Formula	Space group	Functional	Result
intermetallic YbPtAl	Pnma	r2SCAN	Yb 5d PDOS at EF (states/eV/Yb atom) 0.48; Yb 4f PDOS at EF (states/eV/Yb atom) 1.36; Pt 5d PDOS at EF (states/eV/Pt atom) 0.22; Al 3p PDOS at EF (states/eV/Al atom) 0.53
potassium thallium plutonium bromide KTl2PuBr6	P2_1/c	r²SCAN+U	magnitude of the spin contribution to the plutonium magnetic moment in the presence of SOC 4.64 Bohr magnetons; total spin magnetic moment with spin-orbit coupling 4.85 μB per formula unit